First-principles data

Calculations on tetragonal BaNi2As2 (I4/mmm, #139) with DFT-r2SCAN yield a unit cell volume (Z = 2) of 201.0 Å³. Calculations on intermetallic LaThZn2 (P4/mmm, #123) with DFT-r2SCAN yield a unit cell volume of 101.6 Å³ and a number of atoms in the cell of 4. With rev-vdW-DF2, we obtain for LaHCl (R-3m) a unit cell volume (hexagonal axes) of 398.2 Å³ and a number of atoms in the cell of 18. Calculations on the magnesium platinum palladium germanide Mg4PtPdGe2 (P-6m2, #187) with SG4 yield a unit cell volume of 140.2 Å³ and a number of atoms in the cell of 8. With DFT-r2SCAN, we obtain for La2Pt8Sb (Amm2) a unit cell volume (22 atoms) of 437.8 Å³ and a volume per atom of 19.90 Å³. With DFT (LDA), we obtain for the barium tin lead oxide Ba2SnPbO6 (C2/m, #12) a unit cell volume of 294.5 Å³ and a number of atoms in the cell of 20. With PBE+D3(BJ), we obtain for ordered AlP0.25As0.75 (Pm, #6) a unit cell volume of 179.9 Å³ and a number of atoms in the cell of 8. With PET-OMat-S (machine-learned potential), we obtain for the silver copper indium sulfide AgCuIn2S4 (I-42m, #121) a unit cell volume (Z = 2) of 373.7 Å³ and a volume per atom of 23.35 Å³. With DFT-r2SCAN, we obtain for the potassium tantalum nitride KTaN2 (I-42d, #122) a unit cell volume of 293.9 Å³ and a number of formula units Z of 4. Calculations on Cd2AlIn3O8 (R-3m) with DFT-PBEsol yield a unit cell volume (hexagonal axes, 42 atoms) of 544.4 Å³ and a volume per atom of 12.96 Å³. With DFT-r2SCAN, we obtain for the zinc hafnium nitride ZnHfN (P3m1, #156) a unit cell volume (Z = 26) of 1039 Å³. Calculations on SiP (R3m) with r2SCAN+rVV10 yield a unit cell volume (hexagonal axes) of 245.8 Å³, a number of atoms in the cell of 12 and a volume per atom of 20.48 Å³. With DFT-HSE06, we obtain for MgMoO4 (P21/c) a unit cell volume (Z = 4) of 636.2 Å³. With MACE-MPA-0 (machine-learned potential), we obtain for the calcium boride CaB6 (Pm-3m, #221) a unit cell volume (7 atoms) of 70.40 Å³ and a volume per atom of 10.06 Å³. Calculations on Ge2SnCl7F (Cm, #8) with r2SCAN+rVV10 yield a unit cell volume (22 atoms) of 554.9 Å³. With PET-OMat-S (machine-learned potential), we obtain for the yttrium scandium indium nitride Y2Sc2InN5 (R3m, #160) a unit cell volume (hexagonal axes, 30 atoms) of 392.4 Å³ and a volume per atom of 13.08 Å³. Calculations on the hafnium tantalum carbide HfTaC (P3m1, #156) with DFT-r2SCAN yield a unit cell volume of 44.73 Å³, a number of atoms in the cell of 3 and a volume per atom of 14.91 Å³. Calculations on the lithium gold gallium phosphide Li4Au2GaP (Cm, #8) with PET-OMat-S (machine-learned potential) yield a unit cell volume of 235.9 Å³, a number of atoms in the cell of 16 and a volume per atom of 14.75 Å³. With r2SCAN+U+rVV10, we obtain for the niobium vanadium oxide Nb2VO6 (P42/mnm, #136) a unit cell volume (Z = 2) of 206.1 Å³. Calculations on TaPt3 (Pmmn) with DFT-r2SCAN yield a unit cell volume of 124.7 Å³ and a number of formula units Z of 2. Calculations on intermetallic ScRh3Ga2 (Cmmm, #65) with DFT-r2SCAN yield a unit cell volume of 172.6 Å³ and a number of atoms in the cell of 12. With DFT-r2SCAN, we obtain for Nb2Mo4RhPt (Pmmm) a unit cell volume (8 atoms) of 127.3 Å³. With r2SCAN+rVV10, we obtain for RbKSb2S4 (C2, #5) a unit cell volume of 483.2 Å³, a number of formula units Z of 2 and a volume per atom of 30.20 Å³. With PET-MAD-S 1.6 (machine-learned potential), we obtain for RePtS2Te2 (Imm2, #44) a unit cell volume (Z = 4) of 572.5 Å³ and a volume per atom of 23.86 Å³. With PBE+D3(BJ), we obtain for Hf2ZrS6 (R-3) a unit cell volume (hexagonal axes) of 583.2 Å³ and a number of formula units Z of 3. With r2SCAN+U, we obtain for the holmium copper oxide HoCuO3 (Pbcm, #57) a unit cell volume (Z = 4) of 237.4 Å³. Calculations on intermetallic WAl5 (P6322, #182) with RPBE yield a unit cell volume (Z = 2) of 189.0 Å³. With optPBE-vdW, we obtain for Ag2CdSiS4 (I-42m, #121) a unit cell volume (Z = 2) of 369.2 Å³ and a volume per atom of 23.08 Å³. With DFT-r2SCAN, we obtain for Ba6SrZr(BO3)6 (R-3, #148) a unit cell volume (hexagonal axes) of 1404 Å³, a number of formula units Z of 3 and a volume per atom of 14.63 Å³. With DFT-PBEsol, we obtain for Zr4Si4Te2SeS (Imm2, #44) a unit cell volume of 467.7 Å³ and a number of formula units Z of 2. Calculations on the titanium vanadium chromium carbide Ti4VCrC4 (C2/m, #12) with SevenNet-0 (machine-learned potential) yield a unit cell volume of 226.6 Å³ and a number of formula units Z of 2. With PET-MAD-S 1.6 (machine-learned potential), we obtain for Zn2SeTe (R-3m, #166) a unit cell volume (hexagonal axes) of 252.7 Å³ and a number of formula units Z of 3.